DFT results

Formula  Space group  System  Method  Remark  Result
NaBS2O8  P2/c, #13  substitutional Be impurity at the B site (Be_{B})  r2SCAN with HSE06 band edges  further charges may be stable  photoluminescence linewidth at 300 K for recombination of a conduction-band electron with the defect in charge state 0 0.90 eV
SrCuSbOSe2  P21/m  F on Se's site, site 2e at 0.58 0.25 0.71  r2SCAN with HSE06 band edges  -  emission linewidth at 300 K for hole capture by the -1 charge state 0.37 eV
hafnium oxide  Pca2_1, #29  substitutional Nb impurity at the Hf site (Nb_{Hf})  HSE  -  emission linewidth at 300 K for hole capture by the 0 charge state 0.66 eV
Zn4P6N12S  I-43m  Al on Zn's site  r2SCAN with HSE06 band edges  -  emission linewidth at 300 K for hole capture by the 0 charge state 0.71 eV
α-NaFeO2-type SrHfN2  -  substitutional Eu impurity at the Sr site (Eu_{Sr})  r2SCAN with HSE06 band edges  -  emission linewidth at 300 K for hole capture by the 0 charge state 0.32 eV
CsBa2Ta3O10  P4/mmm, #123  Ta self-interstitial (Ta_{i})  r2SCAN with HSE06 band edges  further charges may be stable  emission linewidth at 300 K for hole capture by the +4 charge state 0.64 eV
calcium fluoride  Pnma, #62  substitutional Cl impurity at the F site (Cl_{F}), site 4c at 0.48 0.25 0.84  r2SCAN with HSE06 band edges  further charges may be stable  photoluminescence linewidth at 300 K for recombination of a conduction-band electron with the defect in charge state +1 0.81 eV
boron carbide  Cm, #8  substitutional As impurity at the C site (As_{C}), site 2a at 0.2 0 0.99  r2SCAN with HSE06 band edges  -  emission linewidth at 300 K for hole capture by the -1 charge state 0.52 eV
Mg2Si2As3P  C2, #5  substitutional Nb impurity at the Si site (Nb_{Si})  r2SCAN with HSE06 band edges  -  photoluminescence linewidth at 300 K for recombination of a conduction-band electron with the defect in charge state +1 0.21 eV
YBiSe3  P2_1/m, #11  Se vacancy defect (Vac_{Se}), site 2e at 0.75 0.25 -0.02  r2SCAN+rVV10 with HSE06 band edges  further charges may be stable  photoluminescence linewidth at 300 K for recombination of a conduction-band electron with the defect in charge state +2 0.36 eV
strontium indium sulfide  Fddd, #70  In vacancy defect (Vac_{In}), site 32h at 0.09 0 0.95  r2SCAN+rVV10 with HSE06 band edges  further charges may be stable  photoluminescence linewidth at 300 K for recombination of a conduction-band electron with the defect in charge state -2 0.39 eV
BaY4Si5O17  P2_1/m, #11  Y-on-Ba antisite (Y_{Ba})  r2SCAN with HSE06 band edges  -  emission linewidth at 300 K for hole capture by the 0 charge state 0.64 eV
CdZnSe2  I-42d, #122  Cd vacancy defect (Vac_{Cd})  r2SCAN+rVV10 with HSE06 band edges  further charges may be stable  photoluminescence linewidth at 300 K for recombination of a conduction-band electron with the defect in charge state -1 0.35 eV
MgZrN2  R-3m, #166  N vacancy defect (Vac_{N})  r2SCAN with HSE06 band edges  further charges may be stable  photoluminescence linewidth at 300 K for recombination of a conduction-band electron with the defect in charge state +3 0.48 eV
Sr6ZrO8  Fm-3m  Al on Zr's site  r2SCAN with HSE06 band edges  further charges may be stable  photoluminescence linewidth at 300 K for recombination of a conduction-band electron with the defect in charge state 0 0.69 eV
double perovskite Sr2CaMoO6  -  Mo-on-Ca antisite (Mo_{Ca})  r2SCAN with HSE06 band edges  further charges may be stable  emission linewidth at 300 K for hole capture by the +3 charge state 0.62 eV